Computed values

r2SCAN run on KZnPO4 (Pna21) finished: ⟨ε_∞⟩ = 2.49